| Formula | Space group | Case | lab value | Theory | Remark | Result |
|---|---|---|---|---|---|---|
| SrMg2InAl | I4mm | - | - | HSE06 | doubtful: it includes the strain energy of another functional's geometry | formation energy from the elements -0.24 eV atom⁻¹ |
| Cu4 La1 Pd1 | P-6m2, no. 187 | - | - | r²SCAN | - | principal EFG component Vzz at the La site 13.2 ×10²¹ V/m²; ηQ(La) 0.00; modulus of the lanthanum nuclear quadrupole coupling e²Qq/h 65.8 MHz; maximum lanthanum nuclear quadrupole resonance (NQR) frequency 14.1 MHz; principal EFG component Vzz at the Pd site -6.12 ×10²¹ V/m²; ηQ(Pd) 0.00 |
| As2 P1 S1 Sc4 | P2/m, no. 10 | - | - | r²SCAN | - | unscreened intraband plasma energy 3.97 eV; lowest bulk plasmon energy 18.02 eV; αs (opaque sample) 61 %; luminous transmittance T_lum for a 10 nm thin film 39 %; bandwidth of hyperbolic dispersion 0.00 eV; avg. Im ε_inter for λ from 800 to 2500 nm 3.6 |
| Fe2 Pd1 V1 | P4/mmm, no. 123 | - | - | r²SCAN + SOC | - | m_orb(V) for M ∥ c -0.017 μ_B; m_orb(Pd) for M ∥ c 0.009 μ_B; V orbital moment for magnetization along the a axis -0.020 μ_B |
| Ba4 La1 O12 Zr3 | Im-3m, no. 229 | - | - | r²SCAN | - | optical absorption per unit volume of a small spherical particle in water between 400 and 700 nm 0.67 μm²/μm³; optical absorption per unit volume of a small spherical particle in water between 700 and 1350 nm 4.5 μm²/μm³ |
| Mn1 Pd1 Te4 | C2/m, no. 12 | - | - | r²SCAN+rVV10 | - | Te 5p electron count per atom (filled states) 4.3; centre of gravity of the occupied Te 5p states with respect to the Fermi energy -3.20 eV |
| GeBi2Te4 | R-3m | - | band gap = 0.18 eV | B1WC | - | computed direct gap Eg,dir 1.238 eV |
| Ca3 O7 Ti2 (001) surface | I4/mmm, no. 139 | CaO-terminated, with TiO2 beneath and, on the other side, TiO2-terminated, with Ca beneath | - | r²SCAN | - | surface energy averaged over both terminations 1.09 J/m^2; occupied surface-state energy relative to the VBM 0.32 eV; unoccupied surface-state position below the conduction band edge 0.14 eV; mean surface stress (fxx + fyy)/2 (tension positive) 1.6 N/m |
| Ag1 Al1 Cd1 Te3 | Cm, no. 8 | - | - | HSE06 + SOC | - | S_undoped(600 K) -519 uV/K; S_undoped(900 K) -336 uV/K |
| Au10 La1 Pt2 | Fmmm, no. 69 | - | - | r²SCAN | - | ε″ (interband, 0.5 eV) 49; ε″ (interband, 0.75 eV) 47; ε″ (interband, 1 eV) 36; ε″ (interband, 1.25 eV) 29; ε″ (interband, 1.5 eV) 22; ε″ (interband, 2 eV) 19 |
| Ge2 Si1 Sn1 | Fmm2, no. 42 | - | - | r²SCAN | - | cell length a 4.132 Å; b lattice parameter 9.914 Å; cell parameter along the c axis 10.29 Å; density 4.604 g cm⁻³; average distance from each atom to its closest neighbor 2.463 Å; shortest Si–neighbor distance in the first coordination shell 2.428 Å |
| Cu6Fe2SnS8 | P-4m2 | - | - | r²SCAN | - | 298 K rms displacement ⟨u_c²⟩^(1/2) of sulfur atoms 0.092 Å; rms displacement of S perpendicular to c at 298 K 0.095 Å |
| Ga2GeO4 | Ama2 | (010) surface, ending in Ge over 2 O, from the bulk band edges | - | HSE06 | - | surface ionisation energy 7.16 eV |
| Y3Rh4Ge13 | Pm-3n | - | - | r²SCAN | - | density 7.48 g cm⁻³ |
| Cu1 Si1 V1 | P6_3/mmc, no. 194 | - | - | r²SCAN | - | volume per atom 12.8 Å^3/atom |
| Se1 Sn1 Te1 | Pnma, no. 62 | - | - | r²SCAN+rVV10 | - | density 5.65 g cm⁻³ |
| Se4 Sn1 Te1 | C2/m, no. 12 | - | - | r²SCAN+rVV10 | without LO-TO splitting | highest phonon wavenumber at q = 0 (without LO–TO splitting) 243 cm^-1 |
| KInS2 | I-4m2 | - | - | LDA | - | computed electronic band gap 1.48 eV |
| In2 Se3 Te1 Zn1 | P1, no. 1 | Al at the Zn position (AlZn) | - | r²SCAN+rVV10 with HSE06 band edges | - | charge-state transition level (+1/0) referenced to the VBM 1.64 eV; charge-state transition level (+1/0) under the CBM 0.02 eV |
| Hf4CuInN2 | P-6m2 | - | - | r²SCAN | - | average QTAIM atomic volume of Hf 14.1 Å^3; average QTAIM atomic volume of Cu 20.8 Å^3; average QTAIM atomic volume of In 25.4 Å^3; average QTAIM atomic volume of N 11.9 Å^3 |
| Pr2Cu2Cd | C2/m | - | - | r²SCAN | - | dip position in the reflection spectrum 440 nm; reflectance at the dip 43 % |
| Ag4 Sr3 Zn2 | C2/m, no. 12 | - | - | r²SCAN | - | luminous transmittance T_lum for a 10 nm thin film 40 %; bandwidth of hyperbolic dispersion 0.00 eV; avg. Im ε_inter for λ from 800 to 2500 nm 25 |
| Ge2 La1 Ru2 | I4/mmm, no. 139 | - | - | r²SCAN | - | ε″ (interband, 0.5 eV) 23; ε″ (interband, 0.75 eV) 31; ε″ (interband, 1 eV) 20; ε″ (interband, 1.25 eV) 13; ε″ (interband, 1.5 eV) 12; ε″ (interband, 2 eV) 18 |
| BaSm2PtO5 | P4/mbm | Pm on Sm's site, in the growth that favours it most | - | r²SCAN with HSE06 band edges | further charges may be stable | formation energy ΔEf with the Fermi level at the center of the bandgap -0.08 eV |